{"compound": "SbTeCl", "space_group": "No. 156", "method": "r²SCAN+rVV10 shifted to the HSE06 gap", "n(E ⊥ c) at 589 nm": 4.31, "refractive index along the c axis at 589 nm": 3.53}